First-principles data

C2/m TaSb2(001) on P63mc ZnO(11-20) / r2SCAN+rVV10 (remark: this method failed a lab check: work of separation) / work per unit area to separate the interface into two free surfaces 2.05 J m-2
Al2Mo3C(100) surface (space group #213), half a layer of MoC termination above Al / r²SCAN / workfunction 4.19 eV
NpZn3P3 (space group P63/mmc) / HSE / calculated bandgap Eg for a single spin orientation 1.11 eV
Cu2NiNb (space group #99) / r²SCAN / softest optical mode frequency at q = 0 (negative if unstable) 146.4 cm⁻¹
YScO4 (space group #8) / the Bethe-Salpeter equation (on r2SCAN's bands) / lowest singlet exciton binding energy from the Bethe–Salpeter equation 1.253 eV / exciton singlet–triplet splitting 960.1 meV / oscillator strength of the first bright exciton along its strongest polarization direction 0.7 per nm³ / total oscillator strength per unit volume of the lowest-energy bright exciton 0.23 per nm³ / offset above S1 of the lowest singlet exciton that is not optically dark 0.000 meV / first bright exciton energy above S1 0.000 meV
Sr2Sn2Te (space group R-3m) / r²SCAN / atomic volume 34.7 Å3/atom
SnAg2YS4 (space group #119) / r²SCAN / mean Bader effective charge QB of Ag 0.48 e / mean Bader effective charge QB of Y 2.06 e / mean Bader effective charge QB of Sn 1.30 e / mean Bader effective charge QB of S -1.08 e
C16H22F4I2N2 (space group #2) / HSE / calculated band-gap energy 4.73 eV
4H-SiC (space group P63mc), C on Si's site next to interstitial N / r²SCAN (remark: C_Si–N_i(+1) can rearrange into a lower defect; the host may rearrange around C_Si–N_i(+1); C_Si–N_i(0) can rearrange into a lower defect; C_Si–N_i can rearrange into a lower defect) / (+/0) donor level above the valence band 1.14 eV
P-WCu2S4 / r2SCAN+rVV10 / energy above the convex hull 46 meV atom⁻¹ / cohesive energy Ec 4.65 eV/atom / volumetric mass density 4.85 g/cm3 / formation energy per atom including spin-orbit coupling -0.504 eV/atom
Ni4Al3Ge (space group R3) / r²SCAN / calculated band-gap energy 0.00 eV
zinc-blende SrO (space group #216) / DFT-LDA / average high-frequency dielectric constant 3.469 / long-wavelength refractive index n∞ averaged over polarisation directions 1.863 / refractive index difference ne − no 0.000 [experiment: SrO (NaCl type, Fm-3m): electronic permittivity = 3.31; SrO (rock-salt, Fm-3m): refractive index = 1.87 (at 589 nm)]
Al2Nb3(100) surface (space group #127), film thickness 17.4 Å / HSE (remark: doubtful: it includes the strain energy of another functional's geometry) / surface energy γ 2.76 J m-2
ZnAg2Pt6 (space group #69) / HISS / atomic volume 15.3 Å3/atom
famatinite In0.25Ga0.75As, at 1.5 GPa / GGA-PBEsol / softest optical mode frequency at q = 0 (negative if unstable) 61.19 cm⁻¹
Al3Ga6Zn2 (space group #166) / r²SCAN / per-atom electron population of the occupied Zn(3d) states 10 / EF-referenced center of mass of the occupied Zn 3d partial DOS -7.89 eV / per-atom electron population of the occupied Ga(4s) states 1.2 / EF-referenced center of mass of the occupied Ga 4s partial DOS -5.81 eV / per-atom electron population of the occupied Ga(4p) states 2.2 / EF-referenced center of mass of the occupied Ga 4p partial DOS -4.36 eV
TiNbP2 (space group P-3m1) / r²SCAN / ρλ figure of merit along the worst transport axis 31.5 ×10⁻¹⁶ Ω m²
Yb2AlGe3 (space group Pnma) / r²SCAN / ρλ figure of merit along the worst transport axis 50.9 ×10⁻¹⁶ Ω m²
Zn3Be3Se4Te2 (space group #156) / SevenNet-0 (machine-learned potential) / bulk modulus B 62 GPa
ordered La4Ge2.5Si0.5 (space group #82) / r²SCAN / ρλ figure of merit along the worst transport axis 929 ×10⁻¹⁶ Ω m²
ordered BaGa0.5Al1.5 (space group #25) / r²SCAN / per-atom electron population of the occupied Al(3p) states 2.6 / EF-referenced center of mass of the occupied Al 3p partial DOS -1.91 eV
Ba4AgF10 (space group R-3m) / HSE / high-frequency relative permittivity 2.42 / index of refraction (n) 1.56 / birefringence 0.000 / electronic zero-frequency reflectivity R(0) 0.047 / electronic polarizability 21.2 Å³ per formula unit
CsBe4(BO3)3 (space group Pnma), at 300 K / r²SCAN / percentage ratio of third-order to harmonic forces under classical thermal sampling 13 / percentage contribution of four-phonon processes to the scattering of heat-carrying phonons 8 / coherences' conductivity κC as a percentage of total lattice thermal conductivity 16
AgNiNb (space group #194) / MACE-MPA-0 (machine-learned potential) / softest optical mode frequency at q = 0 (negative if unstable) 51.22 cm⁻¹
CuZnSe2 (space group R3m) / r²SCAN / atomic volume 21.4 Å3/atom
O3-NaVS2 (space group R-3m) / r²SCAN / ρλ figure of merit along the worst transport axis 265 ×10⁻¹⁶ Ω m² / spin polarization of the current 100 %
Ge3WO6 (space group #15) / r2SCAN+rVV10 / shear modulus of elasticity 17 GPa / Young's modulus 42 GPa
Bi2Sn2Ca (space group #166) / r2SCAN+rVV10 / calculated band-gap energy 0.00 eV
FeBaN2 (space group #15) / r²SCAN / bulk modulus B 69 GPa
LaOI on PtO2 / r2SCAN+rVV10 with HSE06 band edges / conduction band step from PtO2 to LaOI 2.27 eV
BiSrO3 (space group #148) / r²SCAN / elastic constant C11 174 GPa / elastic constant C12 103 GPa / elastic constant C13 58.5 GPa / elastic constant C33 104 GPa / elastic constant C44 37.7 GPa / elastic constant C14 1.2 GPa
Ba4RhP (space group C2/m) / MACE-MPA-0 (machine-learned potential) / modulus of rigidity (Hill average) 4.85 GPa / VRH Young's modulus 12.21 GPa / Poisson's ratio (Hill) 0.259 / polycrystalline longitudinal elastic wave velocity vl 1.944 km/s / polycrystalline transverse sound velocity 1.109 km/s / θD from the mean sound velocity 101.0 K